Simulation summary

We ran r2SCAN on CaB5As (P4mm) and found that its net magnetic moment μ is 0.0 μ_B/atom.

When NpBi (P4/mmm) is calculated with PBE, the mass density is 13.09 g/cm³, the atomization energy per atom is 3.77 eV per atom and the DOS at the Fermi level is 4.05 per eV per atom.